{"formula": "Ga4AgRh5", "sg": "P4/mmm", "xc": "DFT-r2SCAN", "ε2 at 3 eV excluding the intraband (Drude) term": 13, "ε2 at 5 eV excluding the intraband (Drude) term": 5.0}
{"formula": "Nb5RuPt4", "sg": "P4/mmm", "xc": "DFT-r2SCAN", "ε2 at 3 eV excluding the intraband (Drude) term": 19, "ε2 at 5 eV excluding the intraband (Drude) term": 14}